Calculated properties

| Formula | Method | Remark | Calculated band-gap energy of the gate insulator [eV] |
|---|---|---|---|
| interface between a-Ga0.9Nb0.1O1.6 and GaN | dielectric-dependent PBE0 | a learned potential made the glass | 5.134 |
| interface between a-Hf0.9P0.1O2.05 and ML MoS2 | dielectric-dependent PBE0 | a learned potential made the glass; this method failed its lab check | 6.398 |